compound; symmetry; case; functional; remark; result
Ba2Mg6ZnIn; R-3m; -; r²SCAN; -; bulk modulus 30 GPa
TaGe2; P6222; -; PET-OMat-S (machine-learned potential); -; E_f -0.2 eV per atom
DyBi2O4I; P4/mmm; (001) slab; r²SCAN; may be polar; specific surface energy 0.8 J/m²
C18H16F4N2; P-1; -; r²SCAN+rVV10; -; "formation energy relative to the convex hull 304 meV/atom; atomisation energy per atom 4.95 eV per atom; crystallographic density D_x 1.48 g cm⁻³"
monoclinic Y2O3; -; S substitutional on O, Wyckoff site 2a, (x, y, z) = (0, 0, 0), atomic chemical potentials minimizing the defect formation energy; r²SCAN with HSE06 band edges; further charges may be stable; E_form at the VBM (q = -2) 12.02 eV
MnIr3O8; R-3m; +1% uniaxial strain parallel to [11-20]; PBEsol+DMFT; -; "long-time d-shell moment in the paramagnet (maximum over sites) 3.130 Bohr magnetons; largest instantaneous d-shell magnetic moment 3.313 Bohr magnetons"
C4H3N3; Pc; external pressure of 1.5 GPa; RS-DDH; -; calculated lowest direct band-gap energy E_dir 6.927 eV
BaPd2In; R-3m; -; r²SCAN; -; mean atomic volume 26 Å^3/atom
CdHgO2; P4/nmm; -; PBEsol+SOC; -; DOS within ~0.2 eV of E_F 0.140 states/eV per atom
chalcopyrite-type ZnSnSb2; -; -; r²SCAN + SOC; The undoped crystal's own electrons and holes change the coefficient by 10 μV/K or more up to 10¹⁸ per cm³ at 300 K, up to 10¹⁹ at 600 K and up to 10²⁰ at 900 K, and the second set's often at heavier doping and lower temperature too. Those values, of which some even have their sign reversed, hang on the gap, and on giving electrons and holes the same relaxation time. r2SCAN usually makes a gap too narrow; "thermoelectric power of the undoped crystal at 300 K with density-of-states scattering -82 μV/K; thermoelectric power of the undoped crystal at 600 K with density-of-states scattering -60 μV/K; thermoelectric power of the undoped crystal at 900 K with density-of-states scattering -51 μV/K"
CdZnS2; P-4m2; ε_biax = -0.8% in the (110) plane; PBEsol; -; "softest optical mode frequency at q = 0 (negative if unstable) 43.33 1/cm; average electronic part of the relative permittivity 6.271; long-wavelength refractive index n_∞ averaged over polarisation directions 2.504"
cubic RbH (100)/cubic NaBr (100); -; -; r²SCAN+rVV10 with HSE06 band edges; -; "VBO (RbH relative to NaBr) 1.32 eV; CBO (RbH relative to NaBr) -0.121 eV"